{"compound": "BaCu₂Te₂", "space_group": "I4/mmm, No. 139", "method": "PET-OMat-S+D3(BJ) (machine-learned potential)", "cell volume (10 atoms) [Å³]": 247.5}
{"compound": "KTi2TaO6", "space_group": "P4mm", "method": "GGA-PBE", "remark": "not the ground state", "cell volume V (10 atoms) [Å³]": 143.2}
{"compound": "In₃N₅Sc₂", "space_group": "Imm2, No. 44", "method": "GGA-PBEsol", "conventional cell volume [Å³]": 298.5, "number of formula units Z": 2, "volume per atom [Å³]": 14.92}
{"compound": "Ti2VCN2", "space_group": "P3m1", "method": "SevenNet-l3i5 (machine-learned potential)", "conventional cell volume [Å³]": 56.52, "number of atoms in the cell": 6, "volume per atom [Å³]": 9.420}